Cs₂LiYI₆ (Fm3̄m) by PBEsol -> conventional cell volume (40 atoms) 1640 Å³